Ag2InF6 (P21/c); r2SCAN; silver electric field gradient (V_zz) -9.98 ×10²¹ V/m²; quadrupole asymmetry parameter for silver 0.54; indium electric field gradient (V_zz) -6.33 ×10²¹ V/m²; quadrupole asymmetry parameter for indium 0.75; magnitude of the In quadrupole coupling constant 118 MHz; highest zero-field quadrupole resonance frequency of the In nuclei 18.8 MHz
IrMoNiV (Pmmm); r2SCAN; vanadium electric field gradient (V_zz) -1.99 ×10²¹ V/m²; quadrupole asymmetry parameter for vanadium 0.83; magnitude of the V quadrupole coupling constant 2.50 MHz; highest zero-field quadrupole resonance frequency of the V nuclei 0.497 MHz
SrPtSb-type AsBaPt; r2SCAN+rVV10; barium electric field gradient (V_zz) -9.35 ×10²¹ V/m²; quadrupole asymmetry parameter for barium 0.00; magnitude of the Ba quadrupole coupling constant 53.3 MHz; highest zero-field quadrupole resonance frequency of the Ba nuclei 26.7 MHz; arsenic electric field gradient (V_zz) -12.7 ×10²¹ V/m²; quadrupole asymmetry parameter for arsenic 0.00
Ba3ScMo2O9 (Cm); r2SCAN+U; scandium electric field gradient (V_zz) 0.33 ×10²¹ V/m²; quadrupole asymmetry parameter for scandium 0.64; magnitude of the Sc quadrupole coupling constant 1.77 MHz; highest zero-field quadrupole resonance frequency of the Sc nuclei 0.363 MHz
GaMg2Y (P4/mmm); r2SCAN; yttrium electric field gradient (V_zz) 4.26 ×10²¹ V/m²; quadrupole asymmetry parameter for yttrium 0.00; magnesium electric field gradient (V_zz) 0.96 ×10²¹ V/m²; quadrupole asymmetry parameter for magnesium 0.48; magnitude of the Mg quadrupole coupling constant 4.64 MHz; highest zero-field quadrupole resonance frequency of the Mg nuclei 1.33 MHz
Ge2In3Sr2 (C2/m); r2SCAN; strontium electric field gradient (V_zz) 1.35 ×10²¹ V/m²; quadrupole asymmetry parameter for strontium 0.66; magnitude of the Sr quadrupole coupling constant 9.93 MHz; highest zero-field quadrupole resonance frequency of the Sr nuclei 1.60 MHz; germanium electric field gradient (V_zz) 6.43 ×10²¹ V/m²; quadrupole asymmetry parameter for germanium 0.76
LiRbSb2Se4 (Cmcm); r2SCAN+rVV10; rubidium electric field gradient (V_zz) -1.59 ×10²¹ V/m²; quadrupole asymmetry parameter for rubidium 0.55; magnitude of the Rb quadrupole coupling constant 5.13 MHz; highest zero-field quadrupole resonance frequency of the Rb nuclei 2.69 MHz; lithium electric field gradient (V_zz) -0.107 ×10²¹ V/m²; quadrupole asymmetry parameter for lithium 0.64
MoP2 (Cmc21); r2SCAN; molybdenum electric field gradient (V_zz) 7.05 ×10²¹ V/m²; quadrupole asymmetry parameter for molybdenum 0.81; magnitude of the Mo quadrupole coupling constant 3.75 MHz; highest zero-field quadrupole resonance frequency of the Mo nuclei 1.02 MHz
Nb2NiSi2 (C2/m); r2SCAN; nickel electric field gradient (V_zz) 2.94 ×10²¹ V/m²; quadrupole asymmetry parameter for nickel 0.25; magnitude of the Ni quadrupole coupling constant 11.5 MHz; highest zero-field quadrupole resonance frequency of the Ni nuclei 5.82 MHz
Lu2Ru3Si5 (P4/mnc); r2SCAN; lutetium electric field gradient (V_zz) 12.8 ×10²¹ V/m²; quadrupole asymmetry parameter for lutetium 0.32; magnitude of the Lu quadrupole coupling constant 1083 MHz; highest zero-field quadrupole resonance frequency of the Lu nuclei 230 MHz
Ba2Mg4In3Ga (P-4m2); r2SCAN; barium electric field gradient (V_zz) 2.94 ×10²¹ V/m²; quadrupole asymmetry parameter for barium 0.20; magnitude of the Ba quadrupole coupling constant 16.8 MHz; highest zero-field quadrupole resonance frequency of the Ba nuclei 8.43 MHz; gallium electric field gradient (V_zz) -6.11 ×10²¹ V/m²; quadrupole asymmetry parameter for gallium 0.00
Ni8P2Pd (P-1); r2SCAN; phosphorus electric field gradient (V_zz) -1.28 ×10²¹ V/m²; quadrupole asymmetry parameter for phosphorus 0.29
C6H10ClNO (C2/c); r2SCAN+rVV10; oxygen electric field gradient (V_zz) -14.0 ×10²¹ V/m²; quadrupole asymmetry parameter for oxygen 0.46; magnitude of the O quadrupole coupling constant 8.69 MHz; highest zero-field quadrupole resonance frequency of the O nuclei 2.51 MHz; nitrogen electric field gradient (V_zz) -6.46 ×10²¹ V/m²; quadrupole asymmetry parameter for nitrogen 0.53
Mg5Rh2ZnIn2 (P4/mbm); r2SCAN; indium electric field gradient (V_zz) -18.6 ×10²¹ V/m²; quadrupole asymmetry parameter for indium 0.18; magnitude of the In quadrupole coupling constant 346 MHz; highest zero-field quadrupole resonance frequency of the In nuclei 57.6 MHz
SrFe3O(PO4)3 (P21/m); r2SCAN+U; strontium electric field gradient (V_zz) -4.01 ×10²¹ V/m²; quadrupole asymmetry parameter for strontium 0.96; magnitude of the Sr quadrupole coupling constant 29.5 MHz; highest zero-field quadrupole resonance frequency of the Sr nuclei 4.53 MHz
AtFYb (P4/nmm); r2SCAN+rVV10; astatine electric field gradient (V_zz) -3.13 ×10²¹ V/m²; quadrupole asymmetry parameter for astatine 0.00; fluorine electric field gradient (V_zz) -0.43 ×10²¹ V/m²; quadrupole asymmetry parameter for fluorine 0.00
CoPa2SnO8 (Cmmm); r2SCAN+U; cobalt electric field gradient (V_zz) 9.12 ×10²¹ V/m²; quadrupole asymmetry parameter for cobalt 0.58; magnitude of the Co quadrupole coupling constant 92.7 MHz; highest zero-field quadrupole resonance frequency of the Co nuclei 19.2 MHz; tin electric field gradient (V_zz) 6.27 ×10²¹ V/m²; quadrupole asymmetry parameter for tin 0.75
GaGd3N (Pm-3m); r2SCAN; gadolinium electric field gradient (V_zz) -34.2 ×10²¹ V/m²; quadrupole asymmetry parameter for gadolinium 0.00; magnitude of the Gd quadrupole coupling constant 1050 MHz; highest zero-field quadrupole resonance frequency of the Gd nuclei 525 MHz; gallium electric field gradient (V_zz) 0.00 ×10²¹ V/m²; nitrogen electric field gradient (V_zz) 0.00 ×10²¹ V/m²
Zr3NbSn2C2 (P3m1); r2SCAN; niobium electric field gradient (V_zz) 0.38 ×10²¹ V/m²; quadrupole asymmetry parameter for niobium 0.00; magnitude of the Nb quadrupole coupling constant 2.92 MHz; highest zero-field quadrupole resonance frequency of the Nb nuclei 0.486 MHz
CuMg2GaSe4 (I-42m); r2SCAN; selenium electric field gradient (V_zz) 18.6 ×10²¹ V/m²; quadrupole asymmetry parameter for selenium 0.29
BMnTi (P-62m); r2SCAN; titanium electric field gradient (V_zz) -0.28 ×10²¹ V/m²; quadrupole asymmetry parameter for titanium 0.01; magnitude of the Ti quadrupole coupling constant 1.66 MHz; highest zero-field quadrupole resonance frequency of the Ti nuclei 0.357 MHz; manganese electric field gradient (V_zz) 2.84 ×10²¹ V/m²; quadrupole asymmetry parameter for manganese 0.62
BrCl3Re (C2/m); r2SCAN+rVV10; rhenium electric field gradient (V_zz) -36.1 ×10²¹ V/m²; quadrupole asymmetry parameter for rhenium 0.17; magnitude of the Re quadrupole coupling constant 1693 MHz; highest zero-field quadrupole resonance frequency of the Re nuclei 505 MHz; bromine electric field gradient (V_zz) -46.2 ×10²¹ V/m²; quadrupole asymmetry parameter for bromine 0.33
CaPt5As (R-3); r2SCAN; arsenic electric field gradient (V_zz) -10.5 ×10²¹ V/m²; quadrupole asymmetry parameter for arsenic 0.00; magnitude of the As quadrupole coupling constant 79.1 MHz; highest zero-field quadrupole resonance frequency of the As nuclei 39.5 MHz
La3Sn2Zn (Pnma); r2SCAN; zinc electric field gradient (V_zz) -0.89 ×10²¹ V/m²; quadrupole asymmetry parameter for zinc 0.42; magnitude of the Zn quadrupole coupling constant 2.63 MHz; highest zero-field quadrupole resonance frequency of the Zn nuclei 0.764 MHz